Crystal  Space group  Theory  m*_DOS,h (HSE06) [mₑ]
SrAg2GeS4  I222, No. 23  HSE06 with spin-orbit coupling where it matters, at 300 K  0.45
AgCuHgGeS4  I-4, No. 82  HSE06 with spin-orbit coupling where it matters, at 300 K  1.26